Simulation summary

crystal	symmetry	method	result
KAgH2F4	#97	PET-MAD-S 1.6 (machine-learned potential)	cell volume V (16 atoms) 194.0 Å³; volume per atom 12.12 Å³
Ba5Ag6	#65	r²SCAN	cell volume V 766.9 Å³; number of formula units Z 2; volume per atom 34.86 Å³
Mo3In	P4/mmm	PBEsol	cell volume V (4 atoms) 66.61 Å³
Er2InTe	#63	r²SCAN	cell volume V (16 atoms) 441.9 Å³; volume per atom 27.62 Å³
Au2Sn	I4/mmm	PET-OMAD-S (machine-learned potential)	cell volume V 115.8 Å³; number of atoms in the cell 6
TcIr2	#10	r²SCAN	cell volume V 84.90 Å³; number of atoms in the cell 6
CsScSeTe	Pmm2	SevenNet-l3i5 (machine-learned potential)	cell volume V (Z = 1) 180.4 Å³
Zr2Ta2NbRu	C2/m	PET-OMat-S (machine-learned potential)	cell volume V 233.7 Å³; number of atoms in the cell 12; volume per atom 19.47 Å³
BaIn4Se7	#31	r2SCAN+rVV10	cell volume V (Z = 2) 714.7 Å³
Ti5CuAl4	#123	r²SCAN	cell volume V (10 atoms) 156.4 Å³
HfZr3Nb2N6	#187	SCAN+rVV10	cell volume V (12 atoms) 136.4 Å³
Zr3TiO6Te2	#6	r²SCAN	cell volume V 202.5 Å³; number of atoms in the cell 12
Ca2SeS2	#12	PET-MAD-S 1.6 (machine-learned potential)	cell volume V (Z = 2) 240.0 Å³
CsNaAc2O4	#194	r²SCAN	cell volume V 322.1 Å³; number of atoms in the cell 16
Hf2ZrTiO8	I-42m	revTPSS	cell volume V 262.5 Å³; number of atoms in the cell 24
Nd3GaO6	Cmc21	r2SCANh	cell volume V (40 atoms) 594.8 Å³
HfVTi2N4	#25	r2SCAN+D3(BJ)+SOC	cell volume V 77.58 Å³; number of atoms in the cell 8; volume per atom 9.698 Å³
ThTe2I2	#12	rVV10	cell volume V 806.4 Å³; number of formula units Z 4
Ni3Pt5Al8	Pm-3m	PBE	cell volume V (Z = 1) 221.3 Å³
Rh6Ga5	#71	r²SCAN	cell volume V 311.1 Å³; number of atoms in the cell 22
damiaoite (PtIn2)	-	PBEsol	cell volume V (12 atoms) 258.4 Å³
CdI2-type VTe2	-	PBE+D3(BJ)	cell volume V (3 atoms) 70.28 Å³
Cu2CdGeSe4	#1	SevenNet-l3i5 (machine-learned potential)	cell volume V (Z = 2) 382.6 Å³
Mg2Ru2Ga3	#12	r²SCAN	cell volume V (Z = 2) 227.6 Å³; volume per atom 16.26 Å³